DFT results

With r2SCAN, we obtain for WMo2Ni3Si3 (Pnma, no. 62) a unit cell volume (Z = 4) of 451.8 Å³ and a volume per atom of 12.55 Å³.
Calculations on post-aragonite barium carbonate with r2SCAN yield a unit cell volume of 132.8 Å³ and a number of atoms in the cell of 10.